DFT results

PET-OMat-S (machine-learned potential) gives TiBi2FeO6 in R-3 (+1.5% isotropic strain within the (0001) plane) a cell volume per atom of 13.3 A^3/atom.
r2SCAN+rVV10 gives TlSrSn2O6 in Fm-3m a cell volume per atom of 13.3 A^3/atom.